At the PBEsol level, AlN₆Sc₅ (C2/m) shows a unit cell volume (24 atoms) of 258.0 Å³.

According to r²SCAN, B₂NbW (Amm2) has a unit cell volume of 86.67 Å³, a number of atoms in the cell of 8 and a volume per atom of 10.83 Å³.

According to PBEsol, Cu₂Te₁₂Zr₅ (P3̄m1) has a unit cell volume (Z = 1) of 533.9 Å³ and a volume per atom of 28.10 Å³.

At the r²SCAN level, GaLi₂Rh (F4̄3m) shows a unit cell volume (16 atoms) of 209.8 Å³ and a volume per atom of 13.11 Å³.

According to rev-vdW-DF2, BiGeSbTe₄ (R3m) has a unit cell volume (hexagonal axes) of 669.9 Å³, a number of formula units Z of 3 and a volume per atom of 31.90 Å³.

At the r²SCAN level, In₃La₂Sr₂ (R3̄m) shows a unit cell volume (hexagonal axes, 21 atoms) of 753.1 Å³.

According to PET-OMAD-S+D3(BJ) (machine-learned potential), In2Al2SbPAs2 (P1) has a unit cell volume of 201.7 Å³, a number of formula units Z of 1 and a volume per atom of 25.21 Å³.

At the r²SCAN+SOC level, Ag8Al (I4/mmm) shows a unit cell volume (18 atoms) of 305.9 Å³.